{"formula": "cubic LaZn(100) covered by fcc Pd(100)", "xc": "r2SCAN+rVV10", "ideal work of separation [J/m²]": 4.23, "minimum distance across the interface d_min [Å]": 2.40, "ΔΦ (film relative to the substrate) [eV]": 1.04}
{"formula": "Chevrel-phase Mo6TbS8", "xc": "DFT-r2SCAN", "Tb 5d partial density of states at the Fermi level per eV per Tb atom": 0.14, "Mo 4d partial density of states at the Fermi level per eV per Mo atom": 0.64, "S 3p partial density of states at the Fermi level per eV per S atom": 0.17}
{"formula": "orthorhombic iron palladium platinum oxide FePdPt2O6", "sg": "Cmmm, #65", "case": "at 300 kelvin", "xc": "r2SCAN+U", "third- to second-order force ratio F3/F2 in percent at classical thermal displacements": 12, "percentage of the inverse lifetime of heat-carrying phonons due to four-phonon collisions": 6, "percentage contribution of tunneling to thermal conductivity": 0.00}
{"formula": "tetragonal ScTiIrGa intermetallic", "sg": "P4mm, #99", "xc": "DFT-r2SCAN", "electric field gradient Vzz at Sc [×10²¹ V/m²]": -1.16, "scandium electric field gradient (EFG) asymmetry parameter": 0.00, "size of the Sc NMR quadrupolar coupling CQ [MHz]": 6.14, "maximum scandium nuclear quadrupole resonance (NQR) frequency [MHz]": 1.32, "electric field gradient Vzz at Ti [×10²¹ V/m²]": 1.58, "titanium electric field gradient (EFG) asymmetry parameter": 0.00}
{"formula": "A15 SnZr3", "xc": "DFT-r2SCAN", "total spin moment (SOC included) [μB per formula unit]": 0.73}
{"formula": "CuMgCoF6", "sg": "C2/c", "xc": "r2SCAN+U and HSE06", "static dielectric constant": 5.9}
{"formula": "triclinic C20H24Cl4N2O4Pd", "sg": "P-1, #2", "xc": "r2SCAN+rVV10", "m*_DOS (electrons) [m₀]": 11, "conduction-band effective DOS at 300 K [cm^-3]": 9.2e+20, "splitting between the lowest and second-lowest conduction bands [eV]": 0.02, "hole eff. mass [m₀]": 6.1, "mdh* [m₀]": 6.3, "effective density of states in the valence band at 300 K [cm^-3]": 4e+20}
{"formula": "monoclinic magnesium tantalum iridium antimonide MgTa2Ir3Sb3", "sg": "Cc, #9", "case": "Sn_{Sb} defect, Wyckoff position 4a at (0.25, 0.25, 0.26), chemical potentials most favourable to the defect", "xc": "r2SCAN with HSE06 band edges", "formation energy (EF = Eg/2) [eV]": -0.27}
{"formula": "rhombohedral Ga3Y8Te4S", "sg": "R-3m, #166", "xc": "r2SCAN+rVV10", "shortest Y–Ga bond length [Å]": 2.88, "shortest Y–S bond length [Å]": 2.89, "shortest Y–Te bond length [Å]": 3.08}
{"formula": "Ir3Zn4", "sg": "P63/m", "xc": "DFT-r2SCAN", "Ir 5d PDOS per atom integrated over occupied states": 8.3, "Ir 5d-band center vs. EF (occupied states) [eV]": -2.66, "Zn 3d PDOS per atom integrated over occupied states": 10, "Zn 3d-band center vs. EF (occupied states) [eV]": -7.27}
{"formula": "beta-silver aluminum oxide", "case": "Ti_{Al} defect", "xc": "DFT-HSE06", "donor level (0/+1) above Ev [eV]": 2.32, "donor level (0/+1) below Ec [eV]": 0.07}
{"formula": "cubic barium palladium silicide BaPdSi", "sg": "P213, #198", "case": "(111) face, Pd-terminated, with 3 Si beneath and, on the other side, Ba-terminated, with Si beneath", "xc": "DFT-r2SCAN", "mean E_surf [J/m²]": 1.01, "mean direction-averaged surface stress (tensile positive) [N/m]": 0.1}
{"formula": "rhombohedral ordered Sr0.5Ca0.5O", "sg": "R-3m, #166", "case": "(10-17) face, terminated by half a plane of Sr, with O beneath, from the bulk band edges", "xc": "DFT-r2SCAN", "surface ionisation energy [eV]": 3.46}
{"formula": "rhombohedral lithium yttrium neptunium selenide Li4YNp3Se8", "sg": "R-3m, #166", "xc": "DFT-r2SCAN", "ab-plane effective electron mass [m₀]": 0.42, "c-axis electron effective mass [m₀]": 0.63}
{"formula": "monoclinic rubidium tellurite", "sg": "C2/m, #12", "case": "(110) face, O-terminated, with Te, Rb and O beneath", "xc": "DFT-r2SCAN", "surface energy γ [J/m²]": 0.24}
{"formula": "tetragonal sodium cobalt aluminum antimonide NaCo8Al6Sb2", "sg": "P4/mmm, #123", "xc": "DFT-r2SCAN", "average volume per atom [Å3/atom]": 14.0}
{"formula": "tetragonal scandium hafnium indium carbide Sc2HfInC", "sg": "P4/mmm, #123", "xc": "DFT-r2SCAN", "ε2 at 3 eV excluding the intraband (Drude) term": 24, "ε2 at 5 eV excluding the intraband (Drude) term": 8.2}
{"formula": "Sr2MnNbO6", "sg": "I4/m", "xc": "r2SCAN+U", "G-modulus [GPa]": 80.2, "E-modulus [GPa]": 206, "negative ratio of transverse to axial strain": 0.28, "ρ_calc [g/cc]": 5.57, "hydrostatic bulk modulus [GPa]": 156, "Ranganathan–Ostoja-Starzewski anisotropy index": 0.18}
{"formula": "tetragonal lithium lead beryllium oxide Li2PbBeO4", "sg": "I-4, #82", "xc": "r2SCAN shifted to the HSE06 gap", "energy at which direct absorption first reaches 1 per micrometre [eV]": 3.11, "calculated absorption threshold measured from the band-gap energy [eV]": 0.01, "energy at which direct absorption first reaches 10 per micrometre [eV]": 3.44, "α_direct at λ = 589 nm [per μm]": 0.00, "ideal solar cell efficiency for a 0.5 μm thick absorber with direct absorption only [%]": 3.3}
{"formula": "amorphous Al92Sc8 oxide", "xc": "r2SCAN+rVV10", "remark": "a learned potential made the glass", "density d [g/cc]": 3.20}
{"formula": "trigonal ordered AlAs0.5Sb0.5", "sg": "P3m1, #156", "xc": "DFT-r2SCAN", "average volume per atom [Å3/atom]": 26.1}
{"formula": "cubic Nb2CrMn intermetallic", "sg": "Fm-3m, #225", "xc": "DFT-PBEsol", "C44 [GPa]": 60.15, "VRH Poisson's ratio": 0.335, "polycrystalline longitudinal elastic wave velocity vl [km s⁻¹]": 6.322, "transverse sound velocity vt of the polycrystalline aggregate [km s⁻¹]": 3.152, "Debye temperature from elastic constants [K]": 435.7}
{"formula": "triclinic LiGeSe2", "sg": "P-1, #2", "case": "Sb_{Se} defect, 2i site at (0.29, 0.78, 0.4)", "xc": "r2SCAN with HSE06 band edges", "remark": "further charges may be stable", "acceptor level (-1/0) above Ev [eV]": 1.12, "acceptor level (-1/0) below Ec [eV]": 0.94}
{"formula": "orthorhombic Fe5Ga intermetallic", "sg": "Cmmm, #65", "xc": "DFT-PBEsol", "net magnetization [Bohr magnetons per atom]": 1.78}